First-principles data

| compound | space group | method | result |
|---|---|---|---|
| tetragonal zinc thiogallate | P-42m | r2SCAN with HSE06 band edges | Fermi-level limit for hole doping measured upward from the top of the valence band 1.14 eV; n-type doping limit below the CBM 0.53 eV |
| orthorhombic lutetium molybdate | Pbcn | r2SCAN with HSE06 band edges | Fermi-level limit for hole doping measured upward from the top of the valence band 1.71 eV |